First-principles data

Formula	Space group	Case	Functional	Result
hexagonal SnZnS<sub>2</sub>	P6<sub>3</sub>mc	-	optB88-vdW	wavenumber of the lowest-lying optical phonon at the Brillouin zone centre (negative if imaginary) 30.43 cm-1
tetragonal ordered CuIn<sub>0.5</sub>Ga<sub>0.5</sub>Se<sub>2</sub>	I-4	-	DFT-r2SCAN	wavenumber of the lowest-lying optical phonon at the Brillouin zone centre (negative if imaginary) 60.53 cm-1
monoclinic ordered Ga<sub>0.75</sub>Al<sub>0.25</sub>As	Cm	using the Ga<sub>3</sub>AlP<sub>4</sub> cell parameters	DFT-PBEsol	wavenumber of the lowest-lying optical phonon at the Brillouin zone centre (negative if imaginary) 23.32 cm-1
tetragonal ZnIn<sub>2</sub>Se<sub>4</sub> (zinc indium selenide)	P-42m	(001) plane strained biaxially by -2%	PET-OMat-S (machine-learned potential)	wavenumber of the lowest-lying optical phonon at the Brillouin zone centre (negative if imaginary) 53.50 cm-1
rhombohedral ordered Sn<sub>0.4</sub>Si<sub>0.4</sub>Ge<sub>0.2</sub>	R3m	under uniaxial strain of -2.4% in the [0001] direction, other dimensions fixed	PET-OMat-S (machine-learned potential)	wavenumber of the lowest-lying optical phonon at the Brillouin zone centre (negative if imaginary) 34.79 cm-1
FrLi3S2	P-3m1	-1% biaxial strain in the (10-10) plane	DFT-r2SCAN	wavenumber of the lowest-lying optical phonon at the Brillouin zone centre (negative if imaginary) -41.98 cm-1; average high-frequency dielectric constant 2.797; polarization-averaged long-wavelength refractive index 1.672
tetragonal V<sub>2</sub>Os<sub>3</sub>	I4/mmm	-	DFT-HSE06	wavenumber of the lowest-lying optical phonon at the Brillouin zone centre (negative if imaginary) 69.94 cm-1
β-lead dioxide	-	uniaxial strain ∥ [100]: -0.75%	SOGGA	wavenumber of the lowest-lying optical phonon at the Brillouin zone centre (negative if imaginary) -28.56 cm-1